Computed values

Compound  Space group  Method  Bulk modulus B0 [GPa]
HfGaAl  Imma  PBEsol  126